Computed values

crystal  space group  method  result
Sc2VF9  Cmmm  r²SCAN+U  conventional cell volume (24 atoms) 411.4 Å³; volume per atom 17.14 Å³
InGa3Al4N2P6  Cm  GFN1-xTB (tight binding)  conventional cell volume 650.0 Å³; number of formula units Z 2; volume per atom 20.31 Å³
WHfSi2O8  Imm2  DFT (r2SCAN)  conventional cell volume (Z = 2) 234.4 Å³; volume per atom 9.767 Å³
monoclinic silica  #5  DFT-LDA  conventional cell volume (Z = 8) 392.6 Å³
tetragonal Y5Cd  #123  r²SCAN+SOC  conventional cell volume (Z = 1) 186.4 Å³
orthorhombic Hf2Zn3  #63  DFT (r2SCAN)  conventional cell volume 343.6 Å³; number of formula units Z 4
Sr2PI  P63/mmc  HSEsol  conventional cell volume (8 atoms) 269.6 Å³
triclinic Cu2ScInS3Te  #1  DFT (r2SCAN)  conventional cell volume (Z = 1) 180.8 Å³
rhombohedral Ag2Te3  #166  DFT (r2SCAN)  conventional cell volume (hexagonal axes, 15 atoms) 388.2 Å³
LaYScGa2  F222  DFT (r2SCAN)  conventional cell volume 517.8 Å³; number of atoms in the cell 20
PuPt5  R3m  DFT (r2SCAN)  conventional cell volume (hexagonal axes) 315.5 Å³; number of formula units Z 3; volume per atom 17.53 Å³
monoclinic Fe2PdS4  #12  r²SCAN+rVV10  conventional cell volume 228.3 Å³; number of formula units Z 2; volume per atom 16.31 Å³
monoclinic sodium antimonite  #15  MACE-MPA-0 (machine-learned potential)  conventional cell volume (16 atoms) 257.2 Å³
orthorhombic Mn3B4  #71  DFT (r2SCAN)  conventional cell volume (Z = 2) 113.8 Å³; volume per atom 8.130 Å³
Ti2SiGe3  C222  DFT (PBE)  conventional cell volume 378.3 Å³; number of atoms in the cell 24
rhombohedral LaBe2H7  #166  DFT (r2SCAN)  conventional cell volume (hexagonal axes) 326.4 Å³; number of atoms in the cell 30; volume per atom 10.88 Å³